[r2SCAN] Cr2Pd4Au3 (C2/m): convex hull distance ΔE_hull = 2 meV per atom, E_coh = 3.91 eV atom⁻¹, total density of states (TDOS) at EF = 0.53 per eV per atom, band value of the electronic specific heat coefficient = 11.16 mJ/(mol K²), ρ_calc = 13.15 g/cc, E_form (SOC) = -0.179 eV atom⁻¹